As measured, unstrained FeSO4 (CrVO4 type, Cmcm) has an ordered moment of 4.1 μB (for Fe). Calculations on FeSO4 (space group C2/c) (on the lattice of CuSO4) with WC yield a largest spin moment on one atom of 3.465 μB.